Simulation summary

V2Fe2Au (P4/mbm); DFT-r2SCAN; reflectance at 450 nm 57 %; reflectance at 550 nm 58 %; reflectance at 633 nm 57 %; reflectance at 650 nm 57 %
Sr3Zn3Ge2 (Cmcm); DFT-r2SCAN; reflectance at 450 nm 47 %; reflectance at 550 nm 50 %; reflectance at 633 nm 47 %; reflectance at 650 nm 47 %
DyV₆Sn₆ (P6/mmm); DFT-r2SCAN; reflectance at 450 nm 43 %; reflectance at 550 nm 45 %; reflectance at 633 nm 47 %; reflectance at 650 nm 48 %
Y₄NSe₂S (P2/m); DFT-r2SCAN; reflectance at 450 nm 16 %; reflectance at 550 nm 41 %; reflectance at 633 nm 51 %; reflectance at 650 nm 52 %
C15 titanium diberyllide; DFT-r2SCAN; reflectance at 450 nm 51 %; reflectance at 550 nm 55 %; reflectance at 633 nm 56 %; reflectance at 650 nm 55 %
ThRhSiH (P4/nmm); DFT-r2SCAN; reflectance at 450 nm 48 %; reflectance at 550 nm 47 %; reflectance at 633 nm 48 %; reflectance at 650 nm 47 %
Pd₈GaSi₂ (C2/m); DFT-r2SCAN; reflectance at 450 nm 51 %; reflectance at 550 nm 54 %; reflectance at 633 nm 55 %; reflectance at 650 nm 55 %
LaNi2P4 (I4/mmm); DFT-r2SCAN; reflectance at 450 nm 46 %; reflectance at 550 nm 47 %; reflectance at 633 nm 46 %; reflectance at 650 nm 46 %
Ca5Pt4Au (P4/mmm); DFT-r2SCAN; reflectance at 450 nm 59 %; reflectance at 550 nm 70 %; reflectance at 633 nm 74 %; reflectance at 650 nm 75 %
Pt6AgIn8 (R-3); DFT-r2SCAN; reflectance at 450 nm 54 %; reflectance at 550 nm 57 %; reflectance at 633 nm 58 %; reflectance at 650 nm 57 %
LaYC₄ (C2/m); DFT-r2SCAN; reflectance at 450 nm 26 %; reflectance at 550 nm 77 %; reflectance at 633 nm 87 %; reflectance at 650 nm 88 %
La₄Sb₂PSe (P2/m); r²SCAN+rVV10; reflectance at 450 nm 35 %; reflectance at 550 nm 32 %; reflectance at 633 nm 32 %; reflectance at 650 nm 32 %
MgNiRuSn (F4̄3m); DFT-r2SCAN; reflectance at 450 nm 43 %; reflectance at 550 nm 46 %; reflectance at 633 nm 52 %; reflectance at 650 nm 54 %
AuSc6Se3S2 (C2/m); DFT-r2SCAN; reflectance at 450 nm 36 %; reflectance at 550 nm 47 %; reflectance at 633 nm 55 %; reflectance at 650 nm 57 %
Sr2Pt4Al3Sn (P-4m2); DFT-r2SCAN; reflectance at 450 nm 59 %; reflectance at 550 nm 65 %; reflectance at 633 nm 65 %; reflectance at 650 nm 65 %
Pd₃Pt₄Al₂ (C2/m); DFT-r2SCAN; reflectance at 450 nm 59 %; reflectance at 550 nm 65 %; reflectance at 633 nm 65 %; reflectance at 650 nm 65 %
MgZrIn2 (I4/mmm); DFT-r2SCAN; reflectance at 450 nm 50 %; reflectance at 550 nm 52 %; reflectance at 633 nm 54 %; reflectance at 650 nm 54 %
Co₂SiP (P2₁/c); DFT-r2SCAN; reflectance at 450 nm 43 %; reflectance at 550 nm 50 %; reflectance at 633 nm 52 %; reflectance at 650 nm 53 %
TiCu₂Zn (F4̄3m); DFT-r2SCAN; reflectance at 450 nm 36 %; reflectance at 550 nm 46 %; reflectance at 633 nm 45 %; reflectance at 650 nm 46 %
LaPdPt (Cmcm); DFT-r2SCAN; reflectance at 450 nm 49 %; reflectance at 550 nm 46 %; reflectance at 633 nm 49 %; reflectance at 650 nm 50 %
Y3Mg3Co (Fd-3m); DFT-r2SCAN; reflectance at 450 nm 56 %; reflectance at 550 nm 59 %; reflectance at 633 nm 63 %; reflectance at 650 nm 64 %
Pd₈Bi₂Se (Immm); DFT-r2SCAN; reflectance at 450 nm 46 %; reflectance at 550 nm 53 %; reflectance at 633 nm 59 %; reflectance at 650 nm 59 %
Mn₂RuZnN (P4/mmm); DFT-r2SCAN; reflectance at 450 nm 45 %; reflectance at 550 nm 53 %; reflectance at 633 nm 58 %; reflectance at 650 nm 57 %
Sr4CuFe3O12 (Im-3m); r²SCAN+U; reflectance at 450 nm 35 %; reflectance at 550 nm 23 %; reflectance at 633 nm 18 %; reflectance at 650 nm 20 %